Al4 Co1 Pt3 (space group R3), at 6 GPa by PBEsol+DMFT → γ_el 16.432 mJ/(mol K²)
non-crystalline Si0.56Li0.29Y0.15O1.49 by r2SCAN+rVV10 (remark: a learned potential made the glass) → vibrational entropy S_vib at room temperature 1.88 k_B per atom, phonon zero-point energy 91.5 meV atom⁻¹
CoPt2Pd (space group P4/mmm) by PBEsol+DMFT → γ_el 45.20 mJ/(mol K²)
Nb2Co3Ru3 (space group Pmmm) by r2SCAN → hull distance 89 meV atom⁻¹, E_coh per atom 5.84 eV atom⁻¹, DOS at the Fermi level 0.83 per eV per atom, band-structure Sommerfeld coefficient γ_band 15.60 mJ/(mol K²), density ρ 10.23 g cm⁻³
Ga2 O4 Sr1 (space group P2_1/c) by r2SCAN → constant-volume heat capacity at 50 K 28.0 J/(mol K), constant-volume heat capacity at 100 K 64.4 J/(mol K), constant-volume heat capacity at 200 K 109.2 J/(mol K), constant-volume heat capacity at 298 K 134.4 J/(mol K), constant-volume heat capacity at 600 K 161.7 J/(mol K), constant-volume heat capacity at 1000 K 169.4 J/(mol K)
Mg1 Rh4 Zr3 (space group R-3m) by r2SCAN → hull distance 37 meV atom⁻¹, E_coh per atom 5.89 eV atom⁻¹, DOS at the Fermi level 0.76 per eV per atom, band-structure Sommerfeld coefficient γ_band 14.32 mJ/(mol K²), density ρ 8.60 g cm⁻³
Zr3Fe2Co (space group P4/mmm) by PBEsol+DMFT → γ_el 19.854 mJ/(mol K²)
As1 Cu3 Mo1 Se3 (space group R3m) by r2SCAN, harmonic, at constant volume → harmonic vibrational heat capacity at 298 K calculated with r2SCAN 187.2 J/(mol K)